First-principles data

With r2SCAN+rVV10, we obtain for monoclinic Ag₂Br₄Cl (No. 12) an ε′(633 nm) of 6.0 and an imaginary part of the dielectric constant at a wavelength of 633 nm of 5.0. With DFT-r2SCAN, we obtain for Nb6Al7 (R-3m) an ε′(633 nm) of 0.39 and an imaginary part of the dielectric constant at a wavelength of 633 nm of 25. With DFT-r2SCAN, we obtain for bcc La an ε′(633 nm) of -12 and an imaginary part of the dielectric constant at a wavelength of 633 nm of 22. Calculations on orthorhombic Sr₂Au₃P (No. 25) with DFT-r2SCAN yield an ε′(633 nm) of 1.7 and an imaginary part of the dielectric constant at a wavelength of 633 nm of 7.2. Calculations on PtCu2Zn8 (Imm2) with DFT-r2SCAN yield an ε′(633 nm) of -8.3 and an imaginary part of the dielectric constant at a wavelength of 633 nm of 18. With DFT-r2SCAN, we obtain for trigonal TiMnAs₂ (No. 164) an ε′(633 nm) of 2.6 and an imaginary part of the dielectric constant at a wavelength of 633 nm of 18. With r2SCAN+rVV10, we obtain for monoclinic Sb₃O₂S₂ (No. 12) an ε′(633 nm) of 9.1 and an imaginary part of the dielectric constant at a wavelength of 633 nm of 4.1. With DFT-r2SCAN, we obtain for tetragonal ZrNi₅Al₂ (No. 139) an ε′(633 nm) of 3.5 and an imaginary part of the dielectric constant at a wavelength of 633 nm of 33. With DFT-r2SCAN, we obtain for tetragonal CaCr₂As₂ (No. 139) an ε′(633 nm) of 4.6 and an imaginary part of the dielectric constant at a wavelength of 633 nm of 9.7. With DFT-r2SCAN, we obtain for HfCu2P2 (P-3m1) an ε′(633 nm) of 9.0 and an imaginary part of the dielectric constant at a wavelength of 633 nm of 14. With DFT-r2SCAN, we obtain for orthorhombic Mn₃B₄ (No. 71) an ε′(633 nm) of 1.2 and an imaginary part of the dielectric constant at a wavelength of 633 nm of 20. With DFT-r2SCAN, we obtain for rhombohedral PuSe (No. 166) an ε′(633 nm) of -1.5 and an imaginary part of the dielectric constant at a wavelength of 633 nm of 8.6. With r2SCAN+rVV10, we obtain for monoclinic La₄Bi₂SbSe (No. 10) an ε′(633 nm) of 9.2 and an imaginary part of the dielectric constant at a wavelength of 633 nm of 8.8. With DFT-r2SCAN, we obtain for tetragonal SrMgGaGe₂ (No. 119) an ε′(633 nm) of 10 and an imaginary part of the dielectric constant at a wavelength of 633 nm of 20. Calculations on monoclinic Sr₂IrGe₂ (No. 12) with DFT-r2SCAN yield an ε′(633 nm) of 3.1 and an imaginary part of the dielectric constant at a wavelength of 633 nm of 11. Calculations on Sr3Pd2Pt7 (R-3m) with DFT-r2SCAN yield an ε′(633 nm) of -9.3 and an imaginary part of the dielectric constant at a wavelength of 633 nm of 23.